Na₂ThF₆ (#162); hybrid DFT (HSE06); cell volume 143.3 Å³; number of formula units Z 1
Pb₂WO₅ (#99); vdW-DF-cx; cell volume (8 atoms) 139.8 Å³
SrAg₅Ga₂ (#71); DFT (r2SCAN); cell volume 326.6 Å³; number of atoms in the cell 16
ZnS (zinc sulfide) (#221); mBEEF; cell volume 31.87 Å³; number of formula units Z 1
CuAgAl₂S₄ (#82); DFT (LDA); cell volume 301.1 Å³; number of atoms in the cell 16; volume per atom 18.82 Å³
Sr₂SnS₃F₂ (#62); DFT-PBEsol; cell volume (Z = 4) 652.2 Å³; volume per atom 20.38 Å³
ZnMg3S4 (Fmm2); hybrid DFT (HSE06); cell volume (32 atoms) 702.2 Å³
MnHf₂TaN₅ (#36); DFT (r2SCAN); cell volume (36 atoms) 455.0 Å³
ordered Na₀.₅Li₀.₅NbO₃ (#146); SevenNet-0 (machine-learned potential); cell volume (hexagonal axes, 30 atoms) 359.9 Å³; volume per atom 12.00 Å³
Sr2Cu4BiSb3 (P-4m2); DFT (r2SCAN); cell volume (10 atoms) 229.7 Å³
Li₂MnCl₄ (#82); DFT (r2SCAN); cell volume 329.1 Å³; number of formula units Z 2; volume per atom 23.51 Å³
In5AlGa2Te8 (C2); PET-OMat-S (machine-learned potential); cell volume 1025 Å³; number of formula units Z 2